DFT results

double perovskite Sr2EuSbO6 by r²SCAN => unit cell volume (20 atoms) 288.4 Å³
Pr2C2H [C2/m, no. 12] by r²SCAN => volume of the unit cell (Z = 2) 174.6 Å³
AgPO3 [C2/m, no. 12] by HISS+SOC => unit cell volume 219.0 Å³, number of atoms in the cell 20
AgFeNiAl [F-43m] by PET-OMat-S (machine-learned potential) => unit-cell volume 220.2 Å³, number of formula units Z 4
ZnSnO3 [R32, no. 155] by SevenNet-l3i5 (machine-learned potential) => unit-cell volume (hexagonal axes) 357.5 Å³, number of formula units Z 6
TaPt6Si4 [P-6m2, no. 187] by HSE06 => unit-cell volume (11 atoms) 164.2 Å³
C12H15ClO3S [C2, no. 5] by r²SCAN+rVV10 => cell volume (128 atoms) 1229 Å³, volume per atom 9.600 Å³
C40 TaSi2 by r²SCAN => unit-cell volume (Z = 3) 129.9 Å³
Sr16Ni15IrO48 [P-1] by r²SCAN+U => cell volume 965.6 Å³, number of atoms in the cell 80
Co3Ag2Cu [C2/m, no. 12] by EAM (force field) => unit cell volume 162.2 Å³, number of atoms in the cell 12
TlSe-type InGaTe2 [I4/mcm, no. 140] by TM => conventional cell volume 451.7 Å³, number of formula units Z 4
Cu5AlTe4 [P-42m, no. 111] by r²SCAN => unit-cell volume 224.5 Å³, number of formula units Z 1, volume per atom 22.45 Å³
Mo16AgAu [C2/m, no. 12] by PET-MAD-S 1.6 (machine-learned potential) => unit cell volume (36 atoms) 578.1 Å³
NbOs3 [Pm-3m, no. 221] by TM => unit-cell volume (4 atoms) 58.98 Å³
BeLi2Cl4 [I-42m, no. 121] by PET-OMAD-S (machine-learned potential) => unit cell volume 300.6 Å³, number of atoms in the cell 14
Ti4CoGa3 [P4/mmm] by HSE06 => volume of the unit cell 118.2 Å³, number of atoms in the cell 8
MgLa2Zn3Al4 [P-4m2, no. 115] by PBEsol => volume of the unit cell 202.8 Å³, number of formula units Z 1
V2BS [P63/mmc, no. 194] by PBEsol => unit cell volume (8 atoms) 89.68 Å³
PdSnSe2 [Pmn21] by r²SCAN+rVV10 => volume of the unit cell (8 atoms) 173.7 Å³, volume per atom 21.71 Å³
Bi2Sn2Te5 [P-3m1, no. 164] by optB86b-vdW => unit-cell volume 301.6 Å³, number of formula units Z 1
NbBeB [P-6m2, no. 187] by r²SCAN => cell volume V 30.18 Å³, number of atoms in the cell 3
K2Mg3Te4 [Cm, no. 8] by r²SCAN+rVV10 => volume of the unit cell 1259 Å³, number of atoms in the cell 36
Rb2MnBr4 [I4/mmm, no. 139] by r²SCAN+U+rVV10 => volume of the conventional unit cell (14 atoms) 474.9 Å³, volume per atom 33.92 Å³
RbKAgSb [Ama2] by vdW-DF-cx => cell volume V 561.4 Å³, number of formula units Z 4, volume per atom 35.08 Å³